First-principles data

formula & space group & system & functional & remark & result \\
\hline
Ga$_4$Au$_2$PtCa & R$\bar{3}$m, no. 166 & - & r2SCAN & - & CIELAB lightness L* 88; CIELAB a* -1; CIE 1976 b* coordinate 3; chroma in the CIE L*a*b* colour space 3 \\
Hf$_{25.7}$Al$_{15.1}$O$_{29.6}$N$_{29.6}$ glass & - & - & r2SCAN & a learned potential made the glass & ε$_s$ 18.9 \\
RbThTcN4 & P21/m & - & r2SCAN & - & hole effective mass at 4° from the a axis 3.4 m_e; hole effective mass along [010] 4.7 m_e; hole effective mass m$_h$* at 4° from the (001) normal 27 m_e \\
Sn$_2$AuCu$_2$Ag & I4mm, no. 107 & strained +1.8% in shear between [110] and [001] & HISS+SOC & - & calculated E$_{gap}$ 0.00 eV \\
Ti3SiN4 & Pm-3m & - & r2SCAN & - & abs. cross section per particle volume (small sphere in water, 400–700 nm) 37 μm²/μm³; abs. cross section per particle volume (small sphere in water, 700–1350 nm) 3.2 μm²/μm³ \\
Ga$_4$IrRh$_2$ & Cmmm, no. 65 & - & r2SCAN & - & abs. cross section per particle volume (small sphere in water, 400–700 nm) 18 μm²/μm³; abs. cross section per particle volume (small sphere in water, 700–1350 nm) 6.8 μm²/μm³ \\
CeKP$_4$O$_{12}$ & P2$_1$, no. 4 & - & r²SCAN+U & - & shear modulus μ 33.3 GPa; Young's modulus 80.3 GPa; Poisson ratio (ν) 0.21; D$_{calc}$ 3.26 g cm⁻³; inverse volume compressibility 44.6 GPa; A^U 0.40 \\
Zn$_2$CoZr$_6$ & P$\bar{6}$2m, no. 189 & - & r2SCAN & - & size of the Zn NMR quadrupolar coupling C$_Q$ 19.1 MHz; Zn NQR frequency ν$_{NQR}$ (highest line) 5.72 MHz \\